Computed values

Formula, Symmetry, Theory, Result
SrCaAgAu, #216, DFT (r2SCAN), unscreened free-carrier plasma energy ħω_p 5.71 eV; lowest plasmon energy 6.92 eV; LSPR quality factor −ε′/ε″ (λ = 633 nm) 0.07; solar absorptance αs (opaque) 35 %; daylight transmission at 10 nm thickness 43 %; average imaginary part of the interband relative permittivity (800–2500 nm) 6.0
ZrNiPtZn, #119, DFT (r2SCAN), enthalpy of formation -0.67 eV atom⁻¹